{"formula": "a-Ge16As20Te35Se29", "xc": "r²SCAN", "remark": "a learned potential made the glass", "static dielectric constant ε_0": 17.927}
{"formula": "a-Al0.46La0.3Hf0.24O0.986N0.423", "xc": "r²SCAN", "remark": "a learned potential made the glass", "static dielectric constant ε_0": 18.625}
{"formula": "a-(SiO2)0.889(Al2O3)0.111", "xc": "r²SCAN", "remark": "a learned potential made the glass", "static dielectric constant ε_0": 4.249}
{"formula": "amorphous 68.4HfO2·31.6Ta2O5", "xc": "r²SCAN", "remark": "a learned potential made the glass", "static dielectric constant ε_0": 20.644}
{"formula": "amorphous Hf92Si8 oxynitride with 48% N", "xc": "r²SCAN", "remark": "a learned potential made the glass", "static dielectric constant ε_0": 24.486}
{"formula": "amorphous 59.6HfO2·17.2Al2O3·15.2Nb2O5·7.9SiO2", "xc": "r²SCAN", "remark": "a learned potential made the glass", "static dielectric constant ε_0": 15.764}
{"formula": "amorphous 26.7La2O3·51.9TiO2·21.5Al2O3", "xc": "r²SCAN", "remark": "a learned potential made the glass", "static dielectric constant ε_0": 18.856}
{"formula": "amorphous 32.5B2O3·51.7GeO2·15.9SiO2", "xc": "r²SCAN", "remark": "a learned potential made the glass", "static dielectric constant ε_0": 4.488}